Calculated properties

tetragonal TiTa₃ in P4/nmm by HSE06 => unit cell volume (Z = 2) 143.8 Å³, volume per atom 17.98 Å³
orthorhombic TiMnSi in Pnma by r2SCAN => volume of the unit cell (Z = 4) 170.5 Å³
orthorhombic InAlB₂Sb₃P in Pmm2 by r²SCAN+SOC => unit cell volume 180.2 Å³, number of formula units Z 1, volume per atom 22.52 Å³
trigonal SnSeTe in P-3m1 by rVV10 => unit-cell volume (Z = 2) 175.6 Å³
HfTiO4 in Cmmm by r2SCAN => volume of the unit cell (12 atoms) 137.0 Å³, volume per atom 11.42 Å³
tetragonal Ga₂GeTe in I-42d by PBEsol => unit cell volume (16 atoms) 420.2 Å³
monoclinic CaMg₅ZnCu in C2/m by PBEsol => conventional cell volume 695.5 Å³, number of atoms in the cell 32
Mo2S3Te in Pmn21 by PBE+D3(BJ) => conventional cell volume (12 atoms) 228.5 Å³
rhombohedral Cd(NH₃)F₂ in R3m by r²SCAN+D4 => conventional cell volume (hexagonal axes) 203.3 Å³, number of formula units Z 3
orthorhombic HgCd₂F₆ in Immm by r²SCAN+rVV10 => cell volume (Z = 2) 239.0 Å³
BiSn2Te3 in Immm by r²SCAN+rVV10 => cell volume 384.1 Å³, number of atoms in the cell 12
hexagonal InTe in P6₃/mmc by PET-OMAD-S+D3(BJ) (machine-learned potential) => unit cell volume 263.2 Å³, number of formula units Z 4, volume per atom 32.90 Å³